| Formula | Symmetry | Functional | Result |
|---|---|---|---|
| rhombohedral Hf5Si4N | #166 | DFT (r2SCAN) | unit cell volume (hexagonal axes, Z = 3) 519.5 Å³ |
| orthorhombic TaTiCo | #46 | rVV10 | unit cell volume 183.9 Å³; number of formula units Z 4; volume per atom 15.32 Å³ |
| Au5Cu | P4/mmm | r2SCAN+D4+SOC | unit cell volume 97.25 Å³; number of formula units Z 1; volume per atom 16.21 Å³ |
| tetragonal yttrium orthotantalate | #119 | DFT (r2SCAN) | unit cell volume (12 atoms) 176.9 Å³ |
| pyrochlore lead pyrotantalate | - | MACE-MPA-0 (machine-learned potential) | unit cell volume 1261 Å³; number of atoms in the cell 88; volume per atom 14.33 Å³ |
| tetragonal V2Ni | #139 | DFT (PBEsol) | unit cell volume 73.22 Å³; number of atoms in the cell 6 |
| tetragonal InGaN2 | #115 | PET-MAD-S 1.6 (machine-learned potential) | unit cell volume 53.45 Å³; number of formula units Z 1 |
| tetragonal CoPt2 | #139 | DFT (r2SCAN) | unit cell volume 84.11 Å³; number of formula units Z 2 |
| Ag16CdIn15Se16S15At | P1 | HSEsol | unit cell volume 1651 Å³; number of formula units Z 1; volume per atom 25.79 Å³ |
| cubic caesium hexafluorosilicate | #225 | PBE+D3(BJ) | unit cell volume 721.5 Å³; number of atoms in the cell 36; volume per atom 20.04 Å³ |
| orthorhombic MgNi2 | #62 | DFT (PBEsol) | unit cell volume 147.1 Å³; number of atoms in the cell 12 |
| tetragonal Ag3CuF6 | #87 | DFT (r2SCAN) | unit cell volume (20 atoms) 268.2 Å³ |